| Formula | Space group | Theory | Result |
|---|---|---|---|
| MoYRa2O6 | Fm-3m, no. 225 | DFT-PBEsol | volume of the conventional unit cell 595.8 Å³; number of atoms in the cell 40 |
| AgAl3 | Pmmn | DFT (r2SCAN) | volume of the unit cell (8 atoms) 129.4 Å³ |
| garnet Lu3Li3Te2O12 | - | hybrid DFT (HSE06) | cell volume (160 atoms) 1795 Å³ |
| Rb3Cl2Br | P-3m1, no. 164 | DFT-PBEsol | cell volume V (6 atoms) 219.3 Å³ |
| NiP2 | Pnnm, no. 58 | revPBE | unit cell volume 85.63 Å³; number of atoms in the cell 6 |
| Al12Pt7Ba2 | P-6, no. 174 | DFT (r2SCAN) | volume of the conventional unit cell 374.0 Å³; number of atoms in the cell 21 |
| Mg3TiRh4 | P4/mmm | DFT-PBEsol | conventional cell volume (Z = 1) 115.5 Å³ |
| ordered Cd0.75Hg0.25Se | P-43m, no. 215 | WC | conventional cell volume 228.9 Å³; number of atoms in the cell 8 |